vysotskite (palladium(II) sulfide) (P42/m) was studied in r2SCAN+rVV10, where its unit cell volume equals 274.9 Å³ and its number of atoms in the cell equals 16.
HfZrO4 (P21/m) was studied in DFT-PBE, where its unit cell volume (12 atoms) equals 136.6 Å³ and its volume per atom equals 11.38 Å³.